Calculated properties

Within r²SCAN + SOC, free carriers (electrons) in layered antiperovskite Li₇O₂Br₃ (I4/mmm) is found to have a maximum power factor divided by relaxation time at 300 K with a Seebeck coefficient magnitude of at least 100 μV/K of 2.8 ×10¹⁰ W/(m K² s) and a maximum power factor divided by relaxation time at 600 K with a Seebeck coefficient magnitude of at least 100 μV/K of 27 ×10¹⁰ W/(m K² s).